{"compound": "cesium mercury fluoride (Cs2HgF4)", "space_group": "No. 139", "system": "n-type carriers", "method": "r2SCAN + spin-orbit coupling", "thermopower S with 1e+18 carriers/cm³ at 600 K [uV/K]": -528, "thermopower S with 1e+19 carriers/cm³ at 600 K [uV/K]": -331, "thermopower S with 1e+20 carriers/cm³ at 600 K [uV/K]": -152, "thermopower S with 1e+21 carriers/cm³ at 600 K [uV/K]": -45}
{"compound": "SrGa2Se2S2", "space_group": "Cccm", "system": "at 600 K", "method": "r2SCAN+rVV10", "50% quantile of the κ_L-weighted phonon frequency distribution [cm⁻¹]": 41, "90% quantile of the κ_L-weighted phonon frequency distribution [cm⁻¹]": 137}
{"compound": "intermetallic LaPtAuAl5", "space_group": "No. 44", "system": "(100) surface plane, 8.3-Å-thick slab", "method": "r2SCAN+rVV10", "remark": "doubtful", "density of states within about 0.2 eV of the Fermi energy [states/eV per atom]": 0.395}
{"compound": "intermetallic Y4GaAl12", "space_group": "No. 229", "method": "r2SCAN meta-GGA", "4d orbital population per Y atom (occupied states)": 2.4, "occupied Y 4d band center relative to the Fermi level [eV]": -2.42, "4s orbital population per Ga atom (occupied states)": 1.0, "occupied Ga 4s band center relative to the Fermi level [eV]": -7.24, "4p orbital population per Ga atom (occupied states)": 2.3, "occupied Ga 4p band center relative to the Fermi level [eV]": -3.78}
{"compound": "Ag2AsS2", "space_group": "No. 7", "method": "r2SCAN shifted to the HSE06 gap", "refractive index along a* (λ = 589 nm)": 3.13, "n_c(589 nm)": 3.30, "index of refraction for b-polarized light (589 nm)": 3.45}
{"compound": "Ag2Pd2Rh2ZrHf", "space_group": "No. 47", "system": "SL with (m, n) = (1, 1)", "method": "DFT (PBEsol)", "density of states within about 0.4 eV of the Fermi energy [states/eV per atom]": 0.319}
{"compound": "calcium gallium fluoride (CaGaF5)", "space_group": "No. 15", "method": "r2SCAN meta-GGA", "magnitude of the Ga quadrupole coupling constant [MHz]": 29.1, "highest NQR transition frequency for Ga [MHz]": 16.3}
{"compound": "InCuSiTe4", "space_group": "No. 82", "method": "r2SCAN + spin-orbit coupling", "remark": "The undoped crystal's own electrons and holes change the coefficient by 10 μV/K or more up to 10¹⁸ per cm³ at 900 K, and the second set's often at heavier doping and lower temperature too. Those values hang on the gap, and on giving electrons and holes the same relaxation time. r2SCAN usually makes a gap too narrow. HSE06 gives these bands a gap of 1.51 eV", "intrinsic σ/τ along the a axis at 600 K [×10¹⁸ per Ω m s]": 0.00018, "intrinsic σ/τ along the a axis at 900 K [×10¹⁸ per Ω m s]": 0.012, "conductivity-to-relaxation-time ratio (undoped, c direction, 600 K) [×10¹⁸ per Ω m s]": 0.00012, "conductivity-to-relaxation-time ratio (undoped, c direction, 900 K) [×10¹⁸ per Ω m s]": 0.0081}
{"compound": "YKSiSe4", "space_group": "No. 4", "method": "r2SCAN+rVV10", "V_zz(Si) [×10²¹ V/m²]": -0.80, "asymmetry parameter of the electric field gradient at Si": 0.67}
{"compound": "AlZnSbSe", "space_group": "No. 160", "method": "optPBE-vdW", "E_f [eV per atom]": -0.46}
{"compound": "C8H12N6NiO6", "space_group": "No. 14", "method": "r2SCAN+rVV10", "m_e* at 3° from [10−1] [mₑ]": 33}
{"compound": "BaXe5F22As2", "space_group": "No. 69", "method": "r2SCAN meta-GGA", "hole effective mass along b [mₑ]": 2.4, "m*_h,a [mₑ]": 2.5}